Calculated properties

r2SCAN+rVV10 run on Cs2HgS2 (Pbam) finished: a-axis electron effective mass = 0.43 m_e, conduction-band effective mass along c = 0.89 m_e, m_e*[010] = 1.3 m_e
r²SCAN run on LaVO4 (P4/nbm, no. 125) finished: in-plane (ab) electron effective mass = 1.6 m_e, conduction-band effective mass along c = 1.1 m_e
r2SCAN+rVV10 run on C12H24N10O8Zn (P-1, no. 2) finished: effective mass m_n* for electrons 11° away from [110] = 3.7 m_e, effective mass m_n* for electrons 7° away from [1−10] = 10 m_e
r2SCAN+rVV10 run on RbSmSe2 (R-3m, no. 166) finished: in-plane (ab) electron effective mass = 0.46 m_e, conduction-band effective mass along c = 0.70 m_e
r2SCAN+rVV10 run on C11H17CoNO7S2 (C2/c, no. 15) finished: m_e*[010] = 43 m_e
r2SCAN+rVV10 run on NH4AgWS4 (I-4, no. 82) finished: in-plane (ab) electron effective mass = 1.7 m_e, conduction-band effective mass along c = 2.5 m_e
r2SCAN+rVV10 run on KDySiSe4 (P21) finished: m_e*[010] = 0.61 m_e, electron m* at 3° relative to the a axis = 0.91 m_e, electron effective mass in a direction tilted 3 degrees from the perpendicular to the ab plane = 17 m_e
r²SCAN run on Sr4MgRe2O12 (R-3m, no. 166) finished: in-plane (ab) electron effective mass = 1.4 m_e, conduction-band effective mass along c = 3.5 m_e
r2SCAN+U run on CrTaO4 (I41md) finished: in-plane (ab) electron effective mass = 2.8 m_e, conduction-band effective mass along c = 3.0 m_e
r2SCAN+rVV10 run on C10H10CdCl2N2S2 (C2/c, no. 15) finished: electron effective mass along a direction 11° from [001] = 3.0 m_e, m_e*[010] = 3.5 m_e, conduction-band effective mass 11° off the bc-plane normal = 8.4 m_e
r2SCAN+U run on Na2TlMoF6 (P21/c) finished: electron m* at 7° relative to the a axis = 0.70 m_e, electron effective mass in a direction tilted 7 degrees from the perpendicular to the ab plane = 1.0 m_e, m_e*[010] = 1.1 m_e
r²SCAN run on Mn(N2H4)(SO4) (Pccn, no. 56) finished: a-axis electron effective mass = 24 m_e, conduction-band effective mass along c = 37 m_e, m_e*[010] = 40 m_e
r²SCAN run on AgPdF4 (C2/c, no. 15) finished: electron effective mass along a direction 17° from [001] = 3.1 m_e, m_e*[010] = 3.6 m_e, conduction-band effective mass 17° off the bc-plane normal = 12 m_e
r2SCAN+rVV10 run on Cs5GaBr6 (C2/m, no. 12) finished: electron m* at 18° relative to the a axis = 1.4 m_e, m_e*[010] = 1.9 m_e, electron effective mass in a direction tilted 18 degrees from the perpendicular to the ab plane = 3.9 m_e
r2SCAN+U+rVV10 run on Mg3VI8 (R-3m) finished: in-plane (ab) electron effective mass = 1.8 m_e, conduction-band effective mass along c = 2.3 m_e
r2SCAN+rVV10 run on C14H10ClN3S (P-1) finished: electron effective mass along a direction 14° from [001] = 7.9 m_e, effective mass m_n* for electrons 9° away from [1−10] = 15 m_e, conduction-band effective mass 30° off the bc-plane normal = 21 m_e